Simulation summary

Q: What does Meep, on r²SCAN give for orthorhombic Sc₄O (scandium oxide) [Cmm2] (gap: HSE06, wavelength: 193, period: 100, width: 30, height: 150)?
A: The wire grid polarizer contrast ratio at 193 nm is 18.3 dB and the WGP transmittance at 193 nm is 27 %.